DFT results

Q: What does DFT-r2SCAN give for IrRuLa₂B₂N₂ (P-4m2)?
A: The Fermi-level density of states is 0.30 per eV per atom.

Task: estimate the r2SCAN+U result for V₂Si₂O₇ (P-1) (at T = 600 K).
Answer: phonon thermal conductivity (κph) 4.0 W m-1 K-1, lattice thermal conductivity without isotope scattering 4.0 W m-1 K-1, lattice contribution to the thermal conductivity with 100 nm grains 3.3 W m-1 K-1, thermal diffusivity due to phonons 1.2 mm²/s, isochoric volumetric heat capacity 3.35 MJ/(m³ K) and heat-capacity-weighted anharmonic linewidth (% of frequency) 5.2

Task: estimate the r2SCAN+U result for V₂Al₂O₇ (C2/c) (at T = 600 K).
Answer: cubic-to-harmonic force ratio in percent at classical thermal displacements 20, Γ_4ph as a percentage of Γ_total for heat-carrying phonons 17 and Wigner coherence term as a percentage of total κL 42

Q: What does DFT-r2SCAN give for an interstitial oxygen atom in Ga₃Hf₂ (Fdd2)?
A: The binding energy for single-O insertion is 2.84 eV, the effective volume of one added oxygen atom is 10.5 Å3 and the net cell magnetic moment change ΔM for one added O atom is 0.00 μ_B.

Task: estimate the r2SCAN+rVV10 result for OsLa₆SrI₁₂ (R-3).
Answer: average atomic basin volume of strontium from Bader analysis 20.2 Å3, average atomic basin volume of lanthanum from Bader analysis 24.4 Å3, average atomic basin volume of osmium from Bader analysis 39.0 Å3 and average atomic basin volume of iodine from Bader analysis 52.2 Å3

Q: What does DFT-r2SCAN give for Pt₃Pd₁₂Fe (P4/mmm)?
A: The modulus of the Fe atomic spin moment with SO coupling is 3.57 μ_B, the modulus of the Pt atomic spin moment with SO coupling is 0.17 μ_B and the net spin moment μS from a spin-orbit calculation is 6.83 μB per formula unit.

Task: estimate the DFT-r2SCAN result for AlZr₃C₄ (Pm-3m).
Answer: volumetric mass density 5.81 g/cm3, ΔE vs. competing phases 330 meV/atom, crystal binding energy relative to isolated atoms 6.88 eV atom⁻¹ and N(EF) 0.38 per eV per atom

Q: What does DFT-r2SCAN give for GaZr₂ (I4/mcm) (remark: without LO-TO splitting)?
A: The maximum zone-center phonon frequency (no LO-TO splitting) is 229 cm-1.

Task: estimate the PET-OMat-S (machine-learned potential) result for ordered Ga₀.₇₅Al₀.₂₅P₀.₂₅As₀.₇₅ (Pmm2) ([010] axis strained uniaxially by -0.75%).
Answer: volume 22.9 Å^3/atom

Q: What does DFT-r2SCAN give for PdCo₅Sc₆ (Cmmm)?
A: The NN Sc–Co separation is 2.70 Å and the NN Sc–Pd separation is 2.78 Å.

Q: What does DFT-r2SCAN give for BaLaB₂O₆ (R-3)?
A: The average on-site plus induced spin moment μs per O is 0.17 μ_B.

Q: What does DFT-r2SCAN give for NbTi₂Zr (P4/mmm)?
A: The avg. Bader charge (Zr) is 0.22 e, the avg. Bader charge (Ti) is 0.41 e and the avg. Bader charge (Nb) is -1.03 e.

Q: What does r2SCAN+rVV10 give for strontium sulfide (100) [Fm-3m] covered by zinc gallate (100) [Fd-3m]?
A: The shortest nearest-neighbor distance across the interface is 2.36 Å and the interface dipole potential is 1.83 eV.

As measured, WMgO4 (P2/c) has a band gap of 4.06 eV (wolframite, direct, optical absorption).
Q: What does DFT-HSE06 give for wolframite-type WMgO₄ (P2/c)?
A: The theoretical energy band gap is 4.87 eV.

Task: estimate the DFT-r2SCAN result for the (1 1 0) surface plane of half-Heusler CoMnSb.
Answer: surface energy γ 1.40 J/m²

Task: estimate the DFT-r2SCAN result for GaCa₂Ba (Cmcm).
Answer: compression modulus 21 GPa

Q: What does r2SCAN+rVV10 give for PSF₃ (P2₁/c)?
A: The E_above_hull is 6 meV/atom, the crystal binding energy relative to isolated atoms is 3.98 eV atom⁻¹ and the volumetric mass density is 2.20 g/cm3.

Q: What does DFT-HSE06 give for a mercury atom occupying a zinc lattice site in chalcopyrite-type ZnSiP₂ (substituted fraction x = 1/10) (remark: doubtful: it includes the strain energy of another functional's geometry)?
A: The energy of substitution is 1.12 eV.

Q: What does r2SCAN with HSE06 band edges give for Mg on Ga's site in Cu2InGaS4 (I-4) (in the growth that favours it most)?
A: The formation energy (EF = Eg/2) is 0.22 eV.

Task: estimate the r2SCAN+rVV10 result for indium monoselenide (0001) [R3m] covered by Ca₅P₃O₁₂F(11-20) [P6₃/m].
Answer: interface separation energy 0.28 J/m², shortest nearest-neighbor distance across the interface 2.89 Å and interface dipole potential -0.22 eV

Q: What does DFT-r2SCAN give for YAlO3 (Pnma)?
A: The conduction-band effective mass is 1.82 m0.

Q: What does DFT-r2SCAN give for PdZr₅Sb₃ (P6₃/mcm)?
A: The theoretical band gap with SOC is 0.00 eV.

Q: What does DFT-PBEsol give for C54-TiSi₂?
A: The lowest ω_opt(Γ) (< 0 if imaginary) is 189.8 cm-1.

Q: What does r2SCAN+rVV10 give for NH₃ (P2₁3)?
A: The average atomic basin volume of nitrogen from Bader analysis is 18.2 Å3 and the average atomic basin volume of hydrogen from Bader analysis is 3.7 Å3.

Task: estimate the DFT-r2SCAN result for Cu2S (Pnma).
Answer: stiffness coefficient c11 76.6 GPa, stiffness coefficient c12 16.2 GPa, stiffness coefficient c13 53.8 GPa, stiffness coefficient c22 154 GPa, stiffness coefficient c23 73.3 GPa and stiffness coefficient c33 161 GPa

Task: estimate the r2SCAN+rVV10 result for SnSb₂Te₄ (R-3m).
Answer: conduction-band effective mass 0.16 m0

Q: What does r2SCAN+rVV10 give for amorphous As30Te56Se14 (remark: a learned potential made the glass)?
A: The gravimetric density is 5.319 g/cm3, the modulus of elasticity is 18.423 GPa, the mean coordination is 2.400, the average bond length d_avg is 2.651 Å and the formation energy per atom is 0.087 eV atom⁻¹.

Q: What does DFT-r2SCAN give for Ga₂Pt₃Rh (Pmc2₁)?
A: The hyperbolic bandwidth is 0.00 eV and the mean imaginary dielectric constant ε₂ due to interband transitions at wavelengths of 800 to 2500 nm is 45.

Task: estimate the DFT-r2SCAN result for Cu₃PtY₂Ge₄ (P-4m2).
Answer: Y-site Vzz 1.40 ×10²¹ V/m² and EFG asymmetry parameter η at the Y site 0.06

Task: estimate the DFT (LDA) result for BaLaZn2Sn2 (P-3m1).
Answer: DOS within ~0.2 eV of EF 0.517 states/eV per atom

Q: What does r2SCAN+rVV10 give for TaS₂ (P-6m2) (remark: the magnetic order is undecided)?
A: The magnetization M is 0.22 μ_B/atom.

Q: What does PET-OMAD-S (machine-learned potential) give for Al₃PtRhRu (Amm2) ((001) plane strained biaxially by -1.5%) (remark: without LO-TO splitting)?
A: The maximum zone-center phonon frequency (no LO-TO splitting) is 359 cm-1.